Computed values

Calculations on Cu2MnGeTe4 (space group I-42m) with r2SCAN+rVV10 yield an E_hull of 26 meV atom⁻¹, a cohesive energy (E_coh) of 3.42 eV atom⁻¹, a density of 5.79 g cm⁻³ and a SOC-corrected formation energy of -0.193 eV atom⁻¹. Calculations on K2CaMnBr6 (space group R-3) with r2SCAN+U+rVV10 yield an E_hull of 38 meV atom⁻¹ and a density of 3.45 g cm⁻³. Calculations on α-germanium telluride with r2SCAN+rVV10 yield an E_hull of 24 meV atom⁻¹, a cohesive energy (E_coh) of 3.33 eV atom⁻¹, a density of 6.12 g cm⁻³ and a SOC-corrected formation energy of -0.038 eV atom⁻¹. As measured, it has a cohesive energy of 3.05 eV per atom (heats of formation), a density of 6.2 g/cm³ and a formation enthalpy of -32.64 kJ/mol (298 K). Calculations on ZnFeSnO4 (space group Imma) with r2SCAN+U yield an E_hull of 1 meV atom⁻¹, a density of 6.13 g cm⁻³ and a SOC-corrected formation energy of -1.739 eV atom⁻¹. With r2SCAN, we obtain for K2BaPa2O7 (space group I4/mmm) an E_hull of 0.0 meV atom⁻¹, a cohesive energy (E_coh) of 6.33 eV atom⁻¹, a density of 6.02 g cm⁻³ and a SOC-corrected formation energy of -3.311 eV atom⁻¹. Calculations on ZnIn2Te3S (space group P1) with r2SCAN+rVV10 yield an E_hull of 42 meV atom⁻¹, a cohesive energy (E_coh) of 3.05 eV atom⁻¹, a density of 5.43 g cm⁻³ and a SOC-corrected formation energy of -0.531 eV atom⁻¹. With r2SCAN, we obtain for LaTc3O12 (space group R3c) an E_hull of 0.0 meV atom⁻¹, a cohesive energy (E_coh) of 5.41 eV atom⁻¹ and a density of 3.30 g cm⁻³. Calculations on K3AuH4 (space group Pmmn) with r2SCAN yield an E_hull of 29 meV atom⁻¹, a cohesive energy (E_coh) of 2.18 eV atom⁻¹, a density of 3.58 g cm⁻³ and a SOC-corrected formation energy of -0.277 eV atom⁻¹. With r2SCAN, we obtain for CsBeVO4 (space group Pnma) an E_hull of 0.0 meV atom⁻¹, a cohesive energy (E_coh) of 5.62 eV atom⁻¹ and a density of 3.85 g cm⁻³. With r2SCAN+U, we obtain for Na3Cd2FeO6 (space group C2/m) an E_hull of 24 meV atom⁻¹ and a density of 5.16 g cm⁻³. With r2SCAN+U, we obtain for lithium chromium pyrophosphate (space group P21) an E_hull of 0.0 meV atom⁻¹ and a density of 3.07 g cm⁻³. When it is measured, the density is 3.09 g/cm³ (calculated from X-ray cell, X-ray diffraction). With r2SCAN+rVV10, we obtain for MgN2I2 (space group C2/m) an E_hull of 11 meV atom⁻¹, a cohesive energy (E_coh) of 3.60 eV atom⁻¹, a density of 3.40 g cm⁻³ and a SOC-corrected formation energy of -0.730 eV atom⁻¹. With r2SCAN+rVV10, we obtain for NaSnP (space group P3m1) an E_hull of 8 meV atom⁻¹, a cohesive energy (E_coh) of 3.10 eV atom⁻¹, a density of 3.77 g cm⁻³ and a SOC-corrected formation energy of -0.384 eV atom⁻¹. Calculations on NaLaZr2O6 (space group Imm2) with r2SCAN yield an E_hull of 42 meV atom⁻¹, a cohesive energy (E_coh) of 6.80 eV atom⁻¹ and a density of 5.41 g cm⁻³. Calculations on sulvanite Cu3NbTe4 (space group P-43m) with r2SCAN+rVV10 yield an E_hull of 0.0 meV atom⁻¹, a cohesive energy (E_coh) of 3.98 eV atom⁻¹, a density of 6.40 g cm⁻³ and a SOC-corrected formation energy of -0.321 eV atom⁻¹. With r2SCAN+rVV10, we obtain for K2B2S5 (space group Pnma) an E_hull of 9 meV atom⁻¹, a cohesive energy (E_coh) of 4.22 eV atom⁻¹ and a density of 1.96 g cm⁻³. Calculations on KGd2CuSe4 (space group Cmcm) with r2SCAN+rVV10 yield an E_hull of 0.0 meV atom⁻¹, a cohesive energy (E_coh) of 4.80 eV atom⁻¹ and a density of 5.92 g cm⁻³. With r2SCAN+U, we obtain for CsMnCr2O8 (space group P-1) an E_hull of 14 meV atom⁻¹ and a density of 3.52 g cm⁻³. Calculations on C32H32CuN2O10 (space group P-1) with r2SCAN+rVV10 yield an E_hull of 163 meV atom⁻¹, a cohesive energy (E_coh) of 5.04 eV atom⁻¹ and a density of 1.57 g cm⁻³. Calculations on Rb2EuF6 (space group P-3m1) with r2SCAN yield an E_hull of 20 meV atom⁻¹, a cohesive energy (E_coh) of 4.10 eV atom⁻¹ and a density of 4.49 g cm⁻³. Calculations on KBa2Cr2F11 (space group I4/mmm) with r2SCAN+U yield an E_hull of 27 meV atom⁻¹ and a density of 3.94 g cm⁻³. Calculations on Eu2SeAt2 (space group R-3m) with r2SCAN+rVV10 yield an E_hull of 21 meV atom⁻¹, a density of 7.04 g cm⁻³ and a SOC-corrected formation energy of -1.784 eV atom⁻¹. With r2SCAN+U, we obtain for MgNiO3 (space group R-3) an E_hull of 78 meV atom⁻¹ and a density of 4.68 g cm⁻³. With r2SCAN, we obtain for cadmium uranate (space group R-3m) an E_hull of 17 meV atom⁻¹, a cohesive energy (E_coh) of 5.62 eV atom⁻¹, a density of 9.12 g cm⁻³ and a SOC-corrected formation energy of -2.674 eV atom⁻¹. With r2SCAN, we obtain for MgTaF6 (space group P-1) an E_hull of 72 meV atom⁻¹, a cohesive energy (E_coh) of 5.35 eV atom⁻¹, a density of 4.75 g cm⁻³ and a SOC-corrected formation energy of -3.477 eV atom⁻¹. Calculations on CsMgFe2I8 (space group P1) with r2SCAN+U+rVV10 yield an E_hull of 68 meV atom⁻¹, a density of 4.57 g cm⁻³ and a SOC-corrected formation energy of -0.754 eV atom⁻¹. With r2SCAN, we obtain for BiAl(BO3)2 (space group C2) an E_hull of 26 meV atom⁻¹, a cohesive energy (E_coh) of 5.99 eV atom⁻¹, a density of 4.35 g cm⁻³ and a SOC-corrected formation energy of -2.411 eV atom⁻¹. Calculations on C8H8O14P2Sn4 (space group P21/c) with r2SCAN+rVV10 yield an E_hull of 174 meV atom⁻¹, a cohesive energy (E_coh) of 5.03 eV atom⁻¹, a density of 3.29 g cm⁻³ and a SOC-corrected formation energy of -1.106 eV atom⁻¹. With r2SCAN+U, we obtain for AcMnO4 (space group I41/amd) an E_hull of 78 meV atom⁻¹, a density of 5.98 g cm⁻³ and a SOC-corrected formation energy of -2.520 eV atom⁻¹. Calculations on Cs2MgH4 (space group I4/mmm) with r2SCAN yield an E_hull of 6 meV atom⁻¹, a cohesive energy (E_coh) of 2.10 eV atom⁻¹ and a density of 3.57 g cm⁻³. With r2SCAN, we obtain for Na2Al2SiS6 (space group Cc) an E_hull of 0.0 meV atom⁻¹, a cohesive energy (E_coh) of 4.15 eV atom⁻¹ and a density of 2.10 g cm⁻³. With r2SCAN+rVV10, we obtain for Rb2YScTe4 (space group P2/m) an E_hull of 8 meV atom⁻¹, a cohesive energy (E_coh) of 4.09 eV atom⁻¹, a density of 4.80 g cm⁻³ and a SOC-corrected formation energy of -1.552 eV atom⁻¹.